Calculated properties

rhombohedral CsIO₃ (R3m, No. 160) by PBE0 → volume of the conventional unit cell (hexagonal axes) 318.4 Å³, number of atoms in the cell 15
ZnTaNO2 (I4/mcm) by mBEEF → conventional cell volume 226.9 Å³, number of formula units Z 4
monoclinic SiO₂ (Cc, No. 9) by PBE → unit-cell volume (Z = 8) 376.5 Å³, volume per atom 15.69 Å³
hexagonal antiperovskite Ba₃NSb by PET-OMAD-S (machine-learned potential) → cell volume V (10 atoms) 322.4 Å³
trigonal CuCoF₆ (P3̄1c, No. 163) by r²SCAN+U → cell volume V 176.2 Å³, number of atoms in the cell 16
orthorhombic ZrTi₃S₈ (C222, No. 21) by r2SCAN → volume of the unit cell 506.5 Å³, number of formula units Z 2
In3Ga3P5Sb (Pm) by PBE → unit cell volume (Z = 1) 300.2 Å³
trigonal Ba₃Fe₂PbSe₉ (P3̄m1, No. 164) by PBEsol → unit cell volume 403.0 Å³, number of formula units Z 1
CaPb3Ag4Bi4 (Cm) by PBEsol → conventional cell volume (24 atoms) 639.1 Å³
cubic YAlO₃ (Ia3̄, No. 206) by r2SCAN → unit cell volume 1867 Å³, number of atoms in the cell 160
tetragonal Hf₈Ru₃Pd (P4/mmm, No. 123) by r2SCAN → cell volume V 223.7 Å³, number of formula units Z 1, volume per atom 18.64 Å³
MgGeN2 (R3m) by PBE → unit cell volume (hexagonal axes) 149.0 Å³, number of atoms in the cell 12